DFT results

## Cr4 Mg1 Se8 (F-43m, No. 216)
r2SCAN results
magnetic moment: 10.00 μB/formula unit